First-principles data

r2SCAN run on CCo2Ta4 in Fd-3m, cubic, dilute Cu solute finished: solution energy of Cu = 0.04 eV, copper solution energy E_sol at saturation = 0.04 eV, change in crystal volume on incorporating a single copper impurity = 1.0 Å³, ΔH_sol(saturation) − ΔH_sol(elemental reference) = 0.00 eV
r2SCAN run on CN4Zr5 in R-3m, rhombohedral, dilute Cu solute finished: solution energy of Cu = 2.58 eV, copper solution energy E_sol at saturation = 2.58 eV, change in crystal volume on incorporating a single copper impurity = -1.9 Å³, ΔH_sol(saturation) − ΔH_sol(elemental reference) = 0.00 eV